DFT results

With r²SCAN, we obtain for tetragonal Al$_2$CuRh$_4$Sc in P4/mmm an unscreened Drude plasma energy of 4.00 eV, a lowest unscreened intraband plasma energy over electric-field directions of 3.73 eV, a ħω of the lowest plasmon of 17.27 eV, a fraction of incident sunlight absorbed by an opaque specimen of 45 %, a luminous transmittance T$_{lum}$ for a 10 nm thin film of 20 % and a spectral width of the hyperbolic regime of 0.00 eV.